F/Si₂/H slab under 1% compressive strain with a sheet hole density of 1.5×10¹³ cm⁻²
functional: VASP (PBE, rigid bands)
bandgap Stark shift: 21 meV

LaN2 [I4/mmm]
functional: r²SCAN
formation enthalpy: -1.0 eV atom⁻¹